First-principles data

We ran HSE06 on Al5PN2Sb2 (Imm2) and found that its calculated E_gap is 0.00 eV.
When MoNb2O8 (P1) is calculated with HSE06, the calculated E_gap is 3.30 eV.
We ran HSE06 on Cd5Mg2Te7 (R3m) ((0001) biaxial strain, ε = +1.5%) and found that its calculated E_gap is 1.73 eV.
When CsRbLi2I4 (Imm2) is calculated with PBEsol, the calculated E_gap is 3.64 eV.